Al2 W1 Zn1 (I4/mmm) | HSE06 | cell volume 117.3 Å³ | number of formula units Z 2
Ta3AsTe3 (P63/m) | PBEsol | cell volume (Z = 2) 323.5 Å³